DFT results

- tetragonal Ti2CuIn (space group I4/mmm, No. 139): PBEsol magnetic moment 0.00 μB/formula unit
- rhombohedral LaFe6Ni2TlSb24 (space group R-3, No. 148): r2SCAN net magnetisation per formula unit 0.00 μ_B
- LaMgPdSi2 (space group P4/nmm): r²SCAN+rVV10 total magnetization 0.00 μB per formula unit
- Co2FeAl4 (space group I4mm): r²SCAN+rVV10 (remark: another spin order may be lower) net moment per formula unit 3.49 μB
- transjordanite (dinickel phosphide): r²SCAN+rVV10 total spin moment per formula unit 0.00 μB
- Sc4Hf6Co2Ni7 (space group P-1): r2SCAN net magnetic moment 1.54 μB per formula unit
- monoclinic Li6MnNi2O6 (space group C2/c, No. 15): r2SCAN magnetic moment per formula unit 0.00 μB
- orthorhombic BaCaCr4O8 (space group Cmc21, No. 36): r2SCAN net moment per formula unit 0.00 μB
- Hf2WV2Se10 (space group P-3m1): HISS (remark: another spin order may be lower) net moment 2.79 μB/formula unit
- hexagonal LiC6Br (space group P-6m2, No. 187): r²SCAN+rVV10 total magnetic moment 0.00 μB per formula unit
- triclinic Cu2ZnSnSeS3 (space group P1, No. 1): r2SCAN total magnetic moment 0.00 μB/formula unit
- cubic manganese fluorotitanate (space group Fm-3m, No. 225): RS-DDH (remark: other calculations of this phase find no net moment) magnetic moment 5.00 μB/formula unit
- InTiO (space group P321): r2SCAN (remark: the magnetic order is undecided) net magnetic moment 0.15 μB per formula unit
- tetragonal Pb2RuZrO6 (space group I4/m, No. 87): PBE (remark: another spin order may be lower) magnetic moment per formula unit 2.0 μB
- rhombohedral CaVO2 (space group R-3m, No. 166): PBEsol (remark: not the ground state) magnetic moment per formula unit 2.62 μB
- monoclinic CsSnH3 (space group Cm, No. 8): r²SCAN+rVV10 magnetic moment 0.00 μB per formula unit
- tetragonal SrAu2Si2 (space group I4/mmm, No. 139): r2SCAN magnetic moment 0.00 μB per formula unit
- rhombohedral Ti3CdB4 (space group R-3m, No. 166): r2SCAN net moment per formula unit 0.00 μB
- tetragonal Pb3Eu2Te5 (space group I4/mmm, No. 139): r²SCAN+rVV10 (remark: the magnetic order is undecided) magnetic moment per formula unit 14.0 μB
- orthorhombic GdV2Fe10 (space group Immm, No. 71): PBE+U (remark: another spin order may be lower) magnetic moment 9.72 μB per formula unit
- O1-cobalt(IV) oxide (space group P-3m1, No. 164): vdW-DF-cx (remark: other calculations of this phase find no net moment) magnetic moment 0.65 μB/formula unit
- Mo(N3)2N (space group P4mm): PBEsol total magnetization 0.00 μB per formula unit
- CeCuOTe (space group P4/nmm): SOGGA (remark: another spin order may be lower) total spin moment per formula unit 1.00 μB
- orthorhombic Ca4NiCo3 (space group Pmm2, No. 25): BEEF-vdW (remark: another spin order may be lower) total spin moment per formula unit 2.57 μB
- monoclinic CuInMn2O6 (space group C2/c, No. 15): PBE+U magnetic moment per formula unit 0.00 μB
- tetragonal Tl2CdSe2 (space group P-4m2, No. 115): r²SCAN+rVV10 total magnetic moment per formula unit 0.00 μB
- HfSnSe3 (space group Pnma): r²SCAN+rVV10 magnetic moment 0.00 μB/formula unit
- rhombohedral LiSr3OsO6 (space group R-3c, No. 167): r²SCAN+rVV10 total magnetic moment 0.00 μB/formula unit
- hexagonal Sc2VB6 (space group P6/mmm, No. 191): r2SCAN magnetic moment 0.00 μB per formula unit
- triclinic AgNiPS4 (space group P1, No. 1): r²SCAN+rVV10 net magnetisation per formula unit 0.00 μ_B
- β-niobium(V) oxynitride: r2SCAN magnetic moment 0.00 μB per formula unit
- orthorhombic Ba3ScInSb4 (space group Pmn21, No. 31): r2SCAN magnetic moment 0.00 μB per formula unit